Calculated properties

Within HSE06, LiInPaCl6 [P-31c] is found to have a theoretical band gap of 3.35 eV.
W<sub>2</sub>MnNi<sub>9</sub> [No. 123] was studied in r²SCAN+SOC, where its spin magnetisation equals 0.59 T.
Within r²SCAN, Ba<sub>3</sub>AlSi<sub>2</sub> [No. 14] is found to have an energy above hull of 87 meV/atom, a cohesive energy of 3.56 eV/atom and a density of 3.83 g/cm³.
Sc3Ru4Al [Pmmm] was studied in r²SCAN, where its wavelength (dip in reflectance) equals 570 nm and its reflectance (dip in reflectance) equals 32 %.
Within r²SCAN, LiHP2O6 [C2/c] is found to have a hole mass (at 10° from a) of 4.0 m_e, a hole mass (at 10° from the normal to the ab plane) of 9.3 m_e and a hole mass (along b) of 12 m_e.
Hf4VSn [C2/c] was studied in r²SCAN, where its states at Fermi level with spin-orbit coupling equals 1.01 per eV per atom.
Within r²SCAN, Ni<sub>8</sub>SiB<sub>2</sub> [No. 12] is found to have an elastic constant (C46) of -24.6 GPa.
Sr<sub>8</sub>AuGa<sub>2</sub> [No. 8] was studied in r²SCAN, where its states at Fermi level with spin-orbit coupling equals 0.65 per eV per atom.
The Ti<sub>Ga</sub>-Zn<sub>Ga</sub> associate in monoclinic Ga<sub>2</sub>O<sub>3</sub> was studied in PBE0, where its transition level above valence band (+2/+1) equals 0.69 eV, its transition level above valence band (+1/0) equals 0.98 eV and its transition level above valence band (0/-1) equals 4.46 eV.
Within r²SCAN+rVV10, C<sub>13</sub>H<sub>9</sub>NO<sub>3</sub> [No. 2] is found to have a nearest neighbours (C–H) of 1.07 Å, a nearest neighbours (C–C) of 1.20 Å, a nearest neighbours (C–O) of 1.20 Å and a nearest neighbours (C–N) of 1.37 Å.
Within r²SCAN, LiNbO3-type MgTiO3 [R3c] (+2% biaxial strain in the (10-10) plane) is found to have a lowest optical phonon at the zone centre (negative if imaginary) of 236.1 cm⁻¹, a mean electronic relative permittivity of 4.617 and a long-wavelength refractive index (mean over directions) of 2.149. In the lab, unstrained MgTiO3 (geikielite (hexagonal), R-3) shows a refractive index of 2.19 (mean index).
Within PBE, AlI3 [P21/c] is found to have a lattice constant a of 10.349 Å, a lattice constant b of 6.942 Å, a lattice constant c of 12.869 Å and a cell angle β of 108.59 degrees.
brenkite (Ca<sub>2</sub>(CO<sub>3</sub>)F<sub>2</sub>) was studied in HSE06, where its electronic permittivity equals 2.50, its refractive index equals 1.58, its birefringence equals 0.081, its reflectance below the gap equals 0.051 and its electronic polarisability equals 7.43 Å³ per formula unit. In experiments on it, the refractive index is 1.525 (brenkite, at 589 nm, least principal value).
Within r²SCAN+rVV10, xenotime TbPO<sub>4</sub>(100) with a hexagonal TaB<sub>2</sub>(10-11) overlayer (remark: this method failed a lab check: work of separation) is found to have a work of separation of 0.84 J/m².
CuMgPdO<sub>4</sub> [No. 74] was studied in r²SCAN+U, where its largest spin moment within a sphere equals 0.70 μB and its best other order less best altermagnet equals -11 meV per magnetic atom.
Within r²SCAN, AgHgGe<sub>2</sub>O<sub>6</sub> [No. 15] is found to have an electrons per atom (filled shells, Ag 4d) of 9.4, a band centre from the valence band top (filled shells, Ag 4d) of -2.70 eV, an electrons per atom (filled shells, Hg 5d) of 9.8, a band centre from the valence band top (filled shells, Hg 5d) of -5.33 eV, an electrons per atom (filled shells, Ge 4s) of 0.5 and a band centre from the valence band top (filled shells, Ge 4s) of -8.06 eV.
Within r²SCAN, F as an interstitial at the interface of NiSi(101) on Si(111) (0.97×10¹⁴ per cm²) (remark: another sort of site lies lower; an idealized interface; this method failed its lab check) is found to have a segregation energy (from the interior of Si) of -1.90 eV, a segregation energy (from the interior of NiSi) of -3.67 eV and a shift of the electron barrier (doped less clean) of 0.13 eV.
Within r²SCAN, Sr<sub>3</sub>Pt<sub>2</sub>Ga<sub>9</sub> [No. 71] is found to have a states at the Fermi level of 0.34 per eV per atom.
Within r²SCAN, Hf<sub>4</sub>Ni<sub>15</sub>Al [No. 123] is found to have a mean Bader basin volume (Hf) of 11.9 Å³, a mean Bader basin volume (Ni) of 12.8 Å³ and a mean Bader basin volume (Al) of 5.4 Å³.
Sr7Zn2S8 [R-3m] (no spin) was studied in r²SCAN, where its volume equals 26.2 Å³/atom.
K<sub>2</sub>PbRh<sub>2</sub>O<sub>6</sub> [No. 12] was studied in r²SCAN, where its elastic constant (C44) equals 32.6 GPa, its elastic constant (C55) equals 20.9 GPa, its elastic constant (C66) equals 70.2 GPa, its elastic constant (C15) equals -7.8 GPa, its elastic constant (C25) equals 13.2 GPa and its elastic constant (C35) equals 5.3 GPa.
Within DD-r²SCANH, ScNaSSe [R3m] is found to have a theoretical band gap of 3.01 eV.
C<sub>5</sub>H<sub>4</sub>ClN<sub>3</sub>O<sub>2</sub> [No. 62] was studied in r²SCAN+rVV10, where its energy above hull equals 429 meV/atom, its cohesive energy equals 4.76 eV/atom and its density equals 1.86 g/cm³.
Hf<sub>2</sub>CuAl<sub>3</sub> [No. 166] was studied in r²SCAN, where its electrons per atom (filled shells, Hf 5d) equals 3.2, its band centre from the Fermi level (filled shells, Hf 5d) equals -1.77 eV, its electrons per atom (filled shells, Cu 3d) equals 9.7, its band centre from the Fermi level (filled shells, Cu 3d) equals -3.58 eV, its electrons per atom (filled shells, Al 3p) equals 2.4 and its band centre from the Fermi level (filled shells, Al 3p) equals -3.46 eV.
Within r²SCAN with HSE06 band edges, Cl on O's site in SrSc2O4 [Pnma] (site 4c at 0.29 0.25 0.84) (remark: further charges may be stable) is found to have a zero phonon line (hole capture at charge 0) of 4.62 eV, a relaxation energy (hole capture at charge 0) of 0.77 eV, a mean phonon energy (hole capture at charge 0) of 64 meV, a lower bound on the Huang Rhys factor (hole capture at charge 0) of 11.9, a classical barrier to nonradiative capture (hole capture at charge 0) of 4.81 eV and an emission peak if radiative (hole capture at charge 0) of 3.85 eV.
Sc<sub>2</sub>TeSe<sub>2</sub> [No. 71] (evaluated at temperature T = 600 K) was studied in r²SCAN+rVV10, where its lattice thermal conductivity equals 3.0 W/(m K), its isotopically pure lattice thermal conductivity equals 3.0 W/(m K), its lattice thermal conductivity in 100 nm grains equals 2.1 W/(m K), its lattice thermal diffusivity equals 2.0 mm²/s, its isochoric heat capacity equals 1.54 MJ/(m³ K) and its heat capacity weighted anharmonic linewidth percent of frequency equals 4.9.
Within r²SCAN+rVV10 and r²SCAN, PdP2S6 [C2] is found to have a strongest Raman line of 285 cm-1, a strongest Raman line percent of area of 27, a strongest Raman line efficiency of 40000 ×10⁻⁹ per cm per sr, a total Raman efficiency of 150000 ×10⁻⁹ per cm per sr and a mean electronic permittivity of 10.94.
Fe<sub>3</sub>CoSn<sub>8</sub> [No. 89] was studied in vdW-DF-C09 (remark: not the ground state), where its density of states within about 0.4 eV of the Fermi level equals 0.756 states/eV per atom, its spin polarisation near the Fermi level equals -35.72 % and its largest spin moment on one atom equals 1.943 μB.
Within r²SCAN, CdV<sub>2</sub>O<sub>6</sub> [No. 12] is found to have a highest phonon frequency of 1036 cm-1, a highest longitudinal phonon frequency at gamma of 1036 cm-1, a mean phonon frequency of 391 cm-1, a Debye temperature of the mean phonon frequency of 751 K, a widest phonon gap of 37 cm-1 and a zero point energy of 72.8 meV/atom.
monoclinic TbNbO<sub>4</sub> was studied in r²SCAN (remark: 4f levels left out), where its energy above hull equals 0.0 meV/atom and its density equals 7.04 g/cm³.
BaCuVS3 [Cmcm] was studied in r²SCAN, where its states at the Fermi level per eV per atom of its element (Ba 5d) equals 0.006, its states at the Fermi level per eV per atom of its element (Cu 3d) equals 0.073, its states at the Fermi level per eV per atom of its element (V 3d) equals 0.26 and its states at the Fermi level per eV per atom of its element (S 3p) equals 0.046.
Within r²SCAN+rVV10, glassy Te<sub>0.58</sub>Ge<sub>0.42</sub> (remark: a learned potential made the glass) is found to have a harmonic heat capacity (500 K) of 0.236 J/(g K) and a harmonic heat capacity (600 K) of 0.237 J/(g K).